Calculated properties

a-Si0.46B0.3P0.24O1.97 by r2SCAN+rVV10 (remark: a learned potential made the glass) → S_vib(300 K) 1.66 k_B per atom, zero-point energy 112 meV/atom
Pd5ZnIn4 in P4/mmm by r²SCAN → distance to the convex hull 21 meV/atom, cohesive energy (E_coh) 3.71 eV atom⁻¹, electronic density of states at the Fermi level N(E_F) 0.33 per eV per atom, unenhanced Sommerfeld coefficient γ 7.8 mJ/(mol K²), theoretical density 10.49 g cm⁻³
Ir2GeSi in Pmn21 by r²SCAN → distance to the convex hull 34 meV/atom, cohesive energy (E_coh) 6.22 eV atom⁻¹, electronic density of states at the Fermi level N(E_F) 0.50 per eV per atom, unenhanced Sommerfeld coefficient γ 4.68 mJ/(mol K²), theoretical density 13.51 g cm⁻³, formation energy per atom including spin-orbit coupling -0.496 eV atom⁻¹
Y2InC in P63/mmc by r²SCAN → distance to the convex hull 91 meV/atom, cohesive energy (E_coh) 5.10 eV atom⁻¹, electronic density of states at the Fermi level N(E_F) 0.61 per eV per atom, unenhanced Sommerfeld coefficient γ 5.76 mJ/(mol K²), theoretical density 5.50 g cm⁻³
Rb2ScSi4O10F in I4/m by r²SCAN → isochoric heat capacity C_V at T = 50 K 65 J/(mol K), isochoric heat capacity C_V at T = 100 K 140 J/(mol K), isochoric heat capacity C_V at T = 200 K 245 J/(mol K), isochoric heat capacity C_V at T = 298 K 306 J/(mol K), isochoric heat capacity C_V at T = 600 K 392 J/(mol K), isochoric heat capacity C_V at T = 1000 K 427 J/(mol K)
BaAgAl in P21/c by r²SCAN → distance to the convex hull 41 meV/atom, cohesive energy (E_coh) 3.09 eV atom⁻¹, electronic density of states at the Fermi level N(E_F) 0.37 per eV per atom, unenhanced Sommerfeld coefficient γ 2.58 mJ/(mol K²), theoretical density 5.16 g cm⁻³
Ti2N in R-3m by PBEsol+DMFT → Sommerfeld coefficient 7.647 mJ/(mol K²)
Ag3VTe4 in P-43m by r²SCAN → softest optical mode frequency at q = 0 (negative if unstable) 33.94 cm-1, average linear CTE at 300 K 13.12 ppm/°C, Gruneisen gamma at 300 K 0.651, isobaric heat capacity at 300 K 193.92 J/(mol K), absolute entropy at 298.15 K 356.24 J/(mol K)
BaAgGaSn2 in I-4m2 by r²SCAN → distance to the convex hull 31 meV/atom, cohesive energy (E_coh) 3.28 eV atom⁻¹, electronic density of states at the Fermi level N(E_F) 0.25 per eV per atom, unenhanced Sommerfeld coefficient γ 2.95 mJ/(mol K²), theoretical density 6.73 g cm⁻³, formation energy per atom including spin-orbit coupling -0.427 eV atom⁻¹
HfMnRh4Zn2 in P4/mmm by r²SCAN → distance to the convex hull 0.0 meV/atom, cohesive energy (E_coh) 4.99 eV atom⁻¹, electronic density of states at the Fermi level N(E_F) 0.46 per eV per atom, unenhanced Sommerfeld coefficient γ 8.56 mJ/(mol K²), theoretical density 11.24 g cm⁻³, formation energy per atom including spin-orbit coupling -0.698 eV atom⁻¹
Fe2BC in P-6m2, on the lattice of Ru2BC by PBEsol+DMFT → Sommerfeld coefficient 20.648 mJ/(mol K²)
Pd6SiAs2 in P-62m by r²SCAN → distance to the convex hull 0.0 meV/atom, cohesive energy (E_coh) 4.40 eV atom⁻¹, electronic density of states at the Fermi level N(E_F) 0.46 per eV per atom, unenhanced Sommerfeld coefficient γ 9.72 mJ/(mol K²), theoretical density 10.02 g cm⁻³